{"compound": "NaN₂HO₆", "space_group": "C2/c", "method": "r²SCAN", "absolute value of the nuclear quadrupole coupling constant of nitrogen [MHz]": 0.538, "N NQR frequency ν_NQR (highest line) [MHz]": 0.410, "electric field gradient (EFG) Vzz at hydrogen nuclei [×10²¹ V/m²]": 0.24, "hydrogen electric field gradient (EFG) asymmetry parameter": 0.63, "absolute value of the nuclear quadrupole coupling constant of hydrogen [MHz]": 0.016, "H NQR frequency ν_NQR (highest line) [MHz]": 0.015}
{"compound": "TcNaCsF₆", "space_group": "P-31c", "method": "r²SCAN", "absolute value of the nuclear quadrupole coupling constant of sodium [MHz]": 1.65, "Na NQR frequency ν_NQR (highest line) [MHz]": 0.824, "electric field gradient (EFG) Vzz at technetium nuclei [×10²¹ V/m²]": 0.80, "technetium electric field gradient (EFG) asymmetry parameter": 0.00, "absolute value of the nuclear quadrupole coupling constant of technetium [MHz]": 2.50, "Tc NQR frequency ν_NQR (highest line) [MHz]": 0.416}
{"compound": "Hf6AlN", "space_group": "R-3", "method": "r²SCAN", "absolute value of the nuclear quadrupole coupling constant of aluminum [MHz]": 3.03, "Al NQR frequency ν_NQR (highest line) [MHz]": 0.909, "electric field gradient (EFG) Vzz at nitrogen nuclei [×10²¹ V/m²]": 0.71, "nitrogen electric field gradient (EFG) asymmetry parameter": 0.00, "absolute value of the nuclear quadrupole coupling constant of nitrogen [MHz]": 0.349, "N NQR frequency ν_NQR (highest line) [MHz]": 0.262}
{"compound": "La2NiIrB2N2", "space_group": "P-4m2", "method": "r²SCAN", "absolute value of the nuclear quadrupole coupling constant of nickel [MHz]": 12.5, "Ni NQR frequency ν_NQR (highest line) [MHz]": 6.26, "boron electric field gradient (EFG) asymmetry parameter": 0.42}
{"compound": "SnMnMo₂N", "space_group": "P4/mmm", "method": "r²SCAN", "absolute value of the nuclear quadrupole coupling constant of nitrogen [MHz]": 0.585, "N NQR frequency ν_NQR (highest line) [MHz]": 0.438}
{"compound": "CrAl₂O₅", "space_group": "C2/c", "method": "r²SCAN+U", "absolute value of the nuclear quadrupole coupling constant of chromium [MHz]": 30.8, "Cr NQR frequency ν_NQR (highest line) [MHz]": 16.5}
{"compound": "Cs₂Mg(H₂P₂O₇)₂·2H₂O", "space_group": "P-1", "method": "r²SCAN", "absolute value of the nuclear quadrupole coupling constant of magnesium [MHz]": 2.97, "Mg NQR frequency ν_NQR (highest line) [MHz]": 0.886}
{"compound": "MgSrGe₂O₆", "space_group": "C2/c", "method": "r²SCAN", "absolute value of the nuclear quadrupole coupling constant of magnesium [MHz]": 14.8, "Mg NQR frequency ν_NQR (highest line) [MHz]": 4.45, "electric field gradient (EFG) Vzz at germanium nuclei [×10²¹ V/m²]": -8.12, "germanium electric field gradient (EFG) asymmetry parameter": 0.14, "absolute value of the nuclear quadrupole coupling constant of germanium [MHz]": 38.5, "Ge NQR frequency ν_NQR (highest line) [MHz]": 6.40}
{"compound": "Sc2ZrRu5Si2", "space_group": "P4/mbm", "method": "r²SCAN", "absolute value of the nuclear quadrupole coupling constant of zirconium [MHz]": 9.61, "Zr NQR frequency ν_NQR (highest line) [MHz]": 2.88, "electric field gradient (EFG) Vzz at silicon nuclei [×10²¹ V/m²]": 0.54, "silicon electric field gradient (EFG) asymmetry parameter": 0.45}
{"compound": "ZnCaOS", "space_group": "P6₃mc", "method": "r²SCAN", "absolute value of the nuclear quadrupole coupling constant of zinc [MHz]": 18.0, "Zn NQR frequency ν_NQR (highest line) [MHz]": 5.41, "electric field gradient (EFG) Vzz at oxygen nuclei [×10²¹ V/m²]": 5.05, "oxygen electric field gradient (EFG) asymmetry parameter": 0.00, "absolute value of the nuclear quadrupole coupling constant of oxygen [MHz]": 3.13, "O NQR frequency ν_NQR (highest line) [MHz]": 0.938}
{"compound": "Al₂TiSc", "space_group": "P4/mmm", "method": "r²SCAN", "absolute value of the nuclear quadrupole coupling constant of titanium [MHz]": 0.421, "Ti NQR frequency ν_NQR (highest line) [MHz]": 0.090, "electric field gradient (EFG) Vzz at aluminum nuclei [×10²¹ V/m²]": -2.64, "aluminum electric field gradient (EFG) asymmetry parameter": 0.03, "absolute value of the nuclear quadrupole coupling constant of aluminum [MHz]": 9.35, "Al NQR frequency ν_NQR (highest line) [MHz]": 2.80}
{"compound": "Sr2ZnPoO6", "space_group": "C2/m", "method": "r²SCAN", "absolute value of the nuclear quadrupole coupling constant of zinc [MHz]": 1.46, "Zn NQR frequency ν_NQR (highest line) [MHz]": 0.437, "electric field gradient (EFG) Vzz at polonium nuclei [×10²¹ V/m²]": -1.59, "polonium electric field gradient (EFG) asymmetry parameter": 0.70}